Computed values

At the r²SCAN level, Mn6Si5 (Ibam) shows a shortest Mn–Si distance of 2.35 angstrom and a closest Si–Si contact distance of 2.41 angstrom. At the r2SCAN+rVV10 with HSE06 band edges level, Al(110) [Fm-3m]/BeTe(110) [F-43m] (remark: this method failed a lab check: a barrier's change between two metals on one substrate) shows a φ_Bn of 1.45 eV and a φ_Bp of 0.930 eV. According to r²SCAN, Sc2Co12As7 (P-6) has a plasma frequency of 1.47 eV, a root-mean-square Fermi velocity of 1.67 ×10⁵ m/s, a bulk resistivity × electron mean free path of 42.6 ×10⁻¹⁶ Ω m², a smallest intraband plasma frequency of 1.39 eV, a highest plasma frequency ω_p in any direction of 1.61 eV and a product of bulk resistivity and mean free path (ρ_0λ) along the optimal axis of 34.4 ×10⁻¹⁶ Ω m². Experimentally, SnS (orthorhombic distorted rocksalt) has a band gap of 1.1 eV. At the HSE06 level, SnS (P63mc) shows a theoretical bandgap of 0.25 eV. According to r²SCAN, KAlPH (P63mc) has a ΔE(VB1–VB2) of 0.00 eV. According to HISS, the (101) surface of Sc5Ru4In (P4/mmm) (12.6 Å film) has a theoretical bandgap of 0.00 eV. According to r2SCAN+U, Ba4ZrV3O12 (C2) has a C46 of -3.2 GPa. Measurements on MgTiO3 (R3c) find a = 5.077, c = 13.716 Å (LiNbO3-type, quenched from 21 GPa and 1600 °C, measured at ambient pressure, powder X-ray diffraction). Measurements on MgTiO3 (hexagonal, R-3) find a density of 3.91 g/cm³. According to r²SCAN, LiNbO3-type MgTiO3 has an a-axis length of 5.067 angstrom, a unit cell dimension c of 13.73 angstrom, a density ρ of 3.921 g/cm^3 and an average nearest-neighbour interatomic distance of 1.895 angstrom. According to r²SCAN, Hf3Co4Zn (R-3m) has a modulus of the Hf atomic spin moment with SO coupling of 0.21 Bohr magnetons and a total spin magnetic moment with spin-orbit coupling of 2.15 μB per formula unit. According to r²SCAN, the (001) Ta4CoP surface (P4/mcc) (a half-occupied layer of CoP termination above 4 Ta) has a workfunction of 4.25 eV. According to r2SCAN with HSE06's opening, a-SiO2/largely crystalline HfO2 with a dipole layer of mixed oxide, 50% Gd plus 50% Ta (remark: a learned potential made the glass; 4f levels left out) has a theoretical band gap of the slab of 4.801 eV. According to r2SCAN + spin-orbit coupling, electrons in the conduction band of BaB2S4 (Cc) has a (S²σ/τ)_max at T = 300 K of 7.8 ×10¹⁰ W/(m K² s), a (S²σ/τ)_max at T = 600 K of 15 ×10¹⁰ W/(m K² s) and a (S²σ/τ)_max at T = 900 K of 20 ×10¹⁰ W/(m K² s). According to r2SCAN+U, Cr2TiO5 (C2/c) has a ΔE_f of -2.67 eV per atom. According to HSE06, the (110) CuMg2AlSe4 surface (I-42m) (CuAlSe2 termination above Mg2Se2, from the bulk band edges) has a surface ionization potential of 6.34 eV. According to r2SCAN + spin-orbit coupling, MnFe2Ir5 (Pbam) has an orbital magnetic moment of manganese with spins along the a axis of 0.065 Bohr magnetons, a Mn orbital moment for magnetization along the c axis of 0.086 Bohr magnetons and a Fe orbital moment for magnetization along the c axis of 0.085 Bohr magnetons. According to HSE06, Ag 3d5/2 core-level photoemission in Ag2GeS3 (Cmc21) has a core-level-to-VBM binding energy difference of 364.93 eV.